DFT results

DFT-r2SCAN predicts that IrAu₂Zn₃ (Cmmm, #65) has an interband ε2 at 0.5 eV of 68, an interband ε2 at 0.75 eV of 48, an interband ε2 at 1 eV of 30, an interband ε2 at 1.25 eV of 25, an interband ε2 at 1.5 eV of 22 and an interband ε2 at 2 eV of 14. r2SCAN+rVV10 shifted to the HSE06 gap gives LiInThCl₆ (P3̄1c, #163) an energy at which direct absorption first reaches 1 per micrometre of 4.66 eV, a computed absorption onset relative to the band gap of 0.36 eV, an energy at which direct absorption first reaches 10 per micrometre of 4.85 eV, a linear absorption coefficient (direct transitions, 589 nm) of 0.00 per μm and a theoretical maximum power conversion efficiency of a 0.5 μm thick solar cell from direct absorption of 0.0 %. r2SCAN+rVV10 predicts that Ge3Te2Se (P3m1) has an E_hull of 45 meV per atom, a cohesive energy Ec of 3.40 eV/atom, a density of 5.96 g/cm3 and a DFT+SOC formation energy of -0.077 eV/atom. r2SCAN with HSE06 band edges predicts that Hᵢ in BaCuSF (P4/nmm, #129) (remark: further charges may be stable) has a zero-phonon energy for electron capture at a centre of charge 0 of 1.42 eV, a Franck–Condon shift for electron capture at charge 0 of 0.68 eV, an emission peak energy for radiative electron capture in charge state 0 of 0.74 eV and an emission FWHM at 300 K for electron capture in charge state 0 of 0.54 eV. DFT-r2SCAN gives MgIn2SeSTe2 (P1) (remark: doubtful) an orientationally averaged effective hole mass (harmonic average) of 0.343 mₑ. DFT-r2SCAN gives KEuPO₄ (Pnma, #62) a magnetization M of 1.00 μB per atom. DFT-r2SCAN predicts that Pt₆AuSn (P4/mmm, #123) has an electronic density of states N(EF) with SO coupling of 0.96 per eV per atom. r2SCAN+rVV10 predicts that SnTi₂SSe₅ (P3m1, #156) (remark: doubtful: the gap is so narrow that the bands may be crossed or inverted) has a computed band gap of 0.03 eV. DFT-r2SCAN predicts that BeZrIrAl (P4̄3m, #215) has an E_form of -0.57 eV/atom. DFT-r2SCAN predicts that La₃YIr₂ (C2/m, #12) has a ρλ product along the least favorable axis of 38.8 ×10⁻¹⁶ Ω m² and a transport spin polarisation of -2 %. r2SCAN+U gives CrPaZrO₆ (P3̄1c, #163) a Cr magnetic moment of 2.55 μ_B. r2SCAN+SOC predicts that CuScS₂ (P3m1, #156) (remark: The undoped crystal's own electrons and holes change the coefficient by 10 μV/K or more up to 10¹⁸ per cm³ at 900 K, and the second set's often at heavier doping and lower temperature too. Those values hang on the gap, and on giving electrons and holes the same relaxation time. r2SCAN usually makes a gap too narrow. HSE06 gives these bands a gap of 1.89 eV) has an undoped thermopower S at 600 K with relaxation time inversely proportional to the DOS of 207 μV K⁻¹ and an undoped thermopower S at 900 K with relaxation time inversely proportional to the DOS of 159 μV K⁻¹. r2SCAN+rVV10 gives C4H4BrCsN2O3 (P21/c) an elastic constant C44 of 6.3 GPa, an elastic constant C55 of 8.1 GPa, an elastic constant C66 of 12.9 GPa, an elastic constant C15 of -6.3 GPa, an elastic constant C25 of -2.7 GPa and an elastic constant C35 of -1.0 GPa. DFT-r2SCAN predicts that a (110) slab of Ga₂GeSe (I4̄2d, #122) (4.0 Å film) has a surface electron affinity χ of 3.71 eV. r2SCAN+U gives SrLa2Mn2O7 (I4/mmm) an intraband plasma frequency of 2.26 eV, a root mean square (RMS) electron velocity on the Fermi surface of 5.66 ×10⁵ m/s, a ρλ of 57.0 ×10⁻¹⁶ Ω m², a plasma frequency along the direction where it is lowest of 0.24 eV, a ħω_p (max) of 2.77 eV and a resistivity–mean free path product along the best axis of 38.2 ×10⁻¹⁶ Ω m². r2SCAN+U gives K₄CuTeO₆ (P1̄, #2) a computed smallest direct gap of 2.22 eV. dielectric-dependent PBE0 predicts that amorphous LaNbO4 on 4H-SiC (remark: a learned potential made the glass) has a computed Eg (insulator) of 5.361 eV. DFT-r2SCAN gives YbAu₄ (I4/m, #87) a number of electrons in occupied 5d states per Yb atom of 2.4, an Yb 5d-band center vs. EF (occupied states) of -3.64 eV, a number of electrons in occupied 4f states per Yb atom of 13.5, an Yb 4f-band center vs. EF (occupied states) of -0.69 eV, a number of electrons in occupied 5d states per Au atom of 9.7 and an Au 5d-band center vs. EF (occupied states) of -4.45 eV. DFT (LDA) gives Ca2Ta2O7 (Fd-3m) a computed minimum direct band gap of 2.393 eV. DFT-HSE06 predicts that S_Sn in KSnPS₄ (P2₁/c, #14) (remark: further charges may be stable) has a (0/2−) defect level above the top of the valence band of 1.12 eV and a (0/2−) defect level below the bottom of the conduction band of 1.44 eV. DFT-r2SCAN predicts that SrCaCoN₂ (C2/m, #12) (at 300 K) has a κL along a in a single 100 nm grain of 3.4 W/(m·K), a single-grain lattice thermal conductivity κl (b axis, 100 nm grain) of 4.6 W/(m·K) and a κL ∥ c (within one 100 nm grain) of 4.0 W/(m·K). DFT-r2SCAN gives TaNi₄ (I4/m, #87) an E_form of -0.22 eV/atom. r2SCAN+rVV10 predicts that SrCeCuSe₂S (Cmcm, #63) has a mean Bader basin volume V_Bader of Sr of 19.3 Å³, a mean Bader basin volume V_Bader of Ce of 19.9 Å³, a mean Bader basin volume V_Bader of Cu of 14.5 Å³, a mean Bader basin volume V_Bader of Se of 32.7 Å³ and a mean Bader basin volume V_Bader of S of 27.0 Å³. HISS gives FeCoSi (Pnma, #62) (-1.2% biaxial strain in the (010) plane) a D(E) averaged from about 0.4 eV below to about 0.4 eV above EF of 0.196 states/eV per atom, a degree of spin polarisation around EF of 5.95 % and a largest local magnetic moment (spin contribution) of 2.737 μ_B.